{"compound": "AuCu3-type ScIn3", "method": "PBEsol", "unit cell volume (Z = 1) [Å³]": 88.48}